Computed values

* Hf3Zr2Sb2 in C2/m: DFT-r2SCAN energy above hull 95 meV/atom, cohesive energy 5.55 eV/atom, states at Fermi level 0.74 per eV per atom, unenhanced Sommerfeld coefficient 12.11 mJ/(mol K²), density 10.06 g/cm³, formation energy with spin-orbit coupling -0.477 eV/atom
* C5SSc12 in C2/m, no. 12: DFT-r2SCAN energy above hull 29 meV/atom, cohesive energy 5.67 eV/atom, states at Fermi level 0.42 per eV per atom, unenhanced Sommerfeld coefficient 17.6 mJ/(mol K²), density 3.19 g/cm³